Computed values

compound; symmetry; case; theory; remark; result
SnO2(100)/AlAs(110) interface; -; -; r2SCAN+rVV10 with HSE06 band edges; -; "valence band lineup (SnO2 measured from AlAs) -2.93 eV; conduction band lineup (SnO2 measured from AlAs) -2.06 eV"
Mg1 O4 Rb6; No. 186; -; r2SCAN meta-GGA; -; "convex hull distance ΔE_hull 0.0 meV atom⁻¹; energy of cohesion 3.01 eV atom⁻¹; density ρ 4.23 g/cm^3"
Ca2ScMoO6; P21/c; -; r2SCAN+U; -; J_s 0.097 T
Ra3In2O5Br2; I4/mmm; -; r2SCAN meta-GGA; -; "convex hull distance ΔE_hull 1 meV atom⁻¹; energy of cohesion 4.50 eV atom⁻¹; density ρ 7.57 g/cm^3; formation energy per atom including spin-orbit coupling -2.323 eV atom⁻¹"
2D heterostructure WSe2/Mo0.5W0.5Te2; -; -; HSE06 with r2SCAN's spin-orbit shift; -; "calculated band gap E_g of Mo0.5W0.5Te2 1.29 eV; calculated band gap E_g of WSe2 1.72 eV"
Bi1 In1 Mg1; No. 62; -; r2SCAN+rVV10; -; centroid of the occupied Bi 6p PDOS (E_F = 0) -2.93 eV
hexachlorobenzene (C6Cl6); -; -; r2SCAN+D3(BJ)-ATM; -; hole effective mass (harmonic mean over directions) 1.599 m₀
Ba1 Bi2 Mn2(100) surface; No. 139; 9.1 Å slab; HSE06 hybrid DFT; not the ground state; calculated band gap E_g 0.00 eV
amorphous Si0.9Er0.1O1.67N0.19 on GaN; -; -; dielectric-dependent PBE0; "a learned potential made the glass; 4f levels left out"; calculated band-gap energy of the gate insulator 7.741 eV
Ge3 Ir4 Sb1 Sr2; No. 115; -; r2SCAN meta-GGA; -; bulk modulus B_0 133 GPa
Au1 N3 Sc4; No. 194; -; r2SCAN meta-GGA; -; volume per atom 13.5 A^3/atom
AlN (aluminum nitride); -; Zr-for-Al substitution complexed with a Ca-for-Al substitution; PBE0; -; "complex binding energy (positive = bound) for (Ca_Al–Zr_Al)[+2] formed from Ca_Al[+1] + Zr_Al[+1] -0.11 eV; complex binding energy (positive = bound) for (Ca_Al–Zr_Al)[+1] formed from Ca_Al[0] + Zr_Al[+1] 0.22 eV; complex binding energy (positive = bound) for (Ca_Al–Zr_Al)[0] formed from Ca_Al[−1] + Zr_Al[+1] 0.61 eV; complex binding energy (positive = bound) for (Ca_Al–Zr_Al)[−1] formed from Ca_Al[−1] + Zr_Al[0] 0.11 eV"